## AlSi2Te6 (C2/c)
HSE06 results
calculated band gap with SOC: 0.00 eV

## Hf2Te3 (R-3, #148)
HSE06 results
calculated band gap with SOC: 0.00 eV

## CaSrO (Ca fraction 0.892) (Fm-3m, #225), random mixed crystal
HSE06 results
calculated band gap with SOC: 5.22 eV
calculated Eg^dir: 5.58 eV
calculated bandgap bowing coefficient b: 0.25 eV

## Ag2AuZn6 (C2/m)
r2SCAN results
calculated band gap with SOC: 0.00 eV